compound; space group; functional; heat capacity C_v at 50 K [J/(mol K)]; heat capacity C_v at 100 K [J/(mol K)]; heat capacity C_v at 200 K [J/(mol K)]; heat capacity C_v at 298 K [J/(mol K)]; heat capacity C_v at 600 K [J/(mol K)]; heat capacity C_v at 1000 K [J/(mol K)]
As₄Ba₃In₂; C2/c, #15; r2SCAN+rVV10; 109.8; 177.3; 210.6; 217.8; 223.2; 224.1
CaNa₂O₁₂V₄; P4/nbm, #125; r²SCAN; 61; 167; 289; 352; 429; 456
Ba₂OSe; Pnma, #62; r2SCAN+rVV10; 44.4; 71.6; 89.6; 94.8; 98.4; 99.2
LiS₂Sb; C2/c, #15; r²SCAN; 33.2; 63.6; 86.8; 93.6; 98.0; 99.2
Ag₂In₂SeTe₃; C2, #5; r2SCAN+rVV10; 102.4; 159.2; 187.2; 193.6; 198.4; 199.2
Br₂NbS₂; P1̄, #2; r2SCAN+rVV10; 33.0; 69.0; 100.5; 112.0; 121.0; 123.5
CdPt₃; Cmmm, #65; r²SCAN; 44.4; 78.0; 93.6; 96.8; 99.2; 99.6
cubic cesium cadmium chloride (CsCdCl3); Pm3̄m, #221; r2SCAN+rVV10; 65.0; 98.0; 116.0; 120.5; 123.5; 124.5
BiLaO₄; C2/c, #15; r²SCAN; 24.6; 58.2; 102.0; 122.4; 141.6; 146.4
Ag₂BaF₂Se₂Sr; P4mm, #99; r²SCAN; 85.6; 144.8; 181.6; 191.2; 197.6; 198.4
MgN₂Zr; Pnma, #62; r²SCAN; 6.0; 23.6; 56.4; 74.0; 92.0; 96.8
NaMgCl3; R-3; r²SCAN; 33.0; 76.5; 108.0; 116.5; 122.5; 124.0
TiS₃ (titanium trisulfide); P2₁/m, #11; r2SCAN+rVV10; 14.4; 42.8; 74.4; 86.4; 96.0; 98.4
PbS₄Tm₂; Pnma, #62; r²SCAN; 60.2; 110.6; 151.9; 163.8; 171.5; 173.6
Ca₃O₁₂Ti₄Y; Pm, #6; r2SCAN+U; 38; 144; 314; 396; 468; 488
Cr₂HoSi₂; I4/mmm, #139; r²SCAN; 22.5; 59.5; 97.5; 110.5; 121.0; 123.5
CuPt-ordered GaAlAs2; R3m; r²SCAN; 23.2; 52.0; 80.8; 90.0; 97.2; 98.8
Cs₂S₂ (dicesium disulfide); Immm, #71; r2SCAN+rVV10; 56.4; 79.2; 91.2; 95.2; 98.4; 99.2
KLi2(OH)3; P21/m; r2SCAN+rVV10; 21.6; 55.8; 106.2; 137.7; 177.3; 194.4
Ca₂O₈W₃; Cm, #8; r2SCAN+U; 30; 90; 188; 244; 299; 315
Sr3BiAs; Pmmn; r2SCAN+rVV10; 67.5; 103.5; 118.5; 122.0; 124.0; 124.5
Cs2LiPuI6; C2/m; r2SCAN+rVV10; 175; 220; 241; 245; 248; 249
K₂MoO₄ (potassium molybdate); C2/m, #12; r²SCAN; 46.9; 87.5; 122.5; 140.0; 161.7; 169.4
FeBr₂·4H₂O; P2₁/c, #14; r2SCAN+U+rVV10; 63; 118; 184; 222; 270; 300
Ag2MgSiTe4; I-42m; r2SCAN+rVV10; 91.2; 142.4; 178.4; 189.6; 196.8; 198.4
Ba₂O₆TaW; Fm3̄m, #225; r2SCAN+U; 43; 103; 171; 203; 235; 244
ordered MgTe₀.₈Se₀.₂; P3m1, #156; r2SCAN+rVV10; 18.0; 31.4; 43.2; 46.6; 49.0; 49.6
Cr₂Ge₃O₁₂Sr₃ garnet; -; r2SCAN+U; 44; 140; 292; 374; 460; 484
Cu₂GeHgS₂Te₂; Fmm2, #42; r²SCAN; 80.0; 137.6; 177.6; 188.8; 196.8; 198.4
α-beryllium hydride (BeH2); Ibam, #72; r²SCAN; 1.2; 6.9; 19.2; 28.5; 48.0; 61.2
Ge₆Mn₆Sc; P6/mmm, #191; r²SCAN; 57; 173; 270; 298; 317; 322
O'3-NaNiO2; C2/m; r2SCAN+U; 5.2; 26.0; 60.0; 77.2; 93.2; 97.2